ZnAgPd2 (P4/mmm) / HSE06 / cell volume V (4 atoms) 60.89 Å³
Ba2Ni2SnSbGe4 (Amm2) / PET-OMat-S (machine-learned potential) / volume of the conventional unit cell (20 atoms) 453.8 Å³
SrCaCoMoO6 (I-4) / SevenNet-l3i5 (machine-learned potential) / unit cell volume 248.6 Å³ / number of atoms in the cell 20
RhV (Cmmm) / TM / volume of the unit cell (8 atoms) 107.1 Å³ / volume per atom 13.39 Å³
MgCr4Mo (F-43m) / optPBE-vdW / unit cell volume (Z = 4) 320.3 Å³
K2LiVO4 (Cmc21) / r2SCAN / conventional cell volume (32 atoms) 494.7 Å³ / volume per atom 15.46 Å³
EuY2S4 (I-42d) / r2SCAN / volume of the conventional unit cell 604.0 Å³ / number of formula units Z 4
Pt3NiY4 (Pm) / r2SCAN / cell volume V 173.2 Å³ / number of formula units Z 1
K2FrAs (Fm-3m) / PBEsol / volume of the conventional unit cell (16 atoms) 571.3 Å³
MgO / r2SCAN / unit cell volume (8 atoms) 73.82 Å³
CdCl2-type CoCl2 (R-3m) / vdW-DF-cx / unit cell volume (hexagonal axes, 9 atoms) 178.2 Å³
α-PbO2-type GeO2 / PBE / conventional cell volume (Z = 4) 114.7 Å³ / volume per atom 9.560 Å³
ordered Si0.5Ge0.5 (Iba2) / HSE06 / conventional cell volume 311.7 Å³ / number of atoms in the cell 16 / volume per atom 19.48 Å³
MoBi2O6 (I-42m) / r2SCAN / conventional cell volume 281.5 Å³ / number of atoms in the cell 18 / volume per atom 15.64 Å³
Ac2SeH4 (R-3m) / r2SCAN / volume of the unit cell (hexagonal axes, 21 atoms) 365.1 Å³
LaCoSiP (P4/nmm) / HSE06 / unit cell volume 150.9 Å³ / number of formula units Z 2